| crystal | space group | method | result |
|---|---|---|---|
| hexagonal InGaSSe | P6₃mc, hexagonal | r2SCAN+D3(BJ) | unit cell volume (8 atoms) 203.1 Å³ |
| chalcopyrite AgGaSe₂ | - | CHGNet 0.3.0 (machine-learned potential) | unit cell volume 413.4 Å³; number of formula units Z 4 |
| CdIn2SnAs2P2 | Fmm2 | PET-OMat-S (machine-learned potential) | unit cell volume 893.9 Å³; number of formula units Z 4; volume per atom 27.94 Å³ |
| monoclinic SnPt₃O₈ | C2/m, monoclinic | DFT-r2SCAN | unit cell volume (24 atoms) 267.9 Å³ |
| trigonal TaTi₂Se₄Te₂ | P3m1, trigonal | r2SCAN+D3(BJ) | unit cell volume 220.4 Å³; number of formula units Z 1 |
| rhombohedral K₂IBr | R-3m, rhombohedral | DFT-PBE | unit cell volume (hexagonal axes, 12 atoms) 502.1 Å³ |
| cubic Ra₂Pt | Fm-3m, cubic | r2SCAN+rVV10 | unit cell volume 481.3 Å³; number of atoms in the cell 12; volume per atom 40.11 Å³ |
| orthorhombic AlTeI | Pnnm, orthorhombic | r2SCAN+rVV10 | unit cell volume (12 atoms) 431.4 Å³ |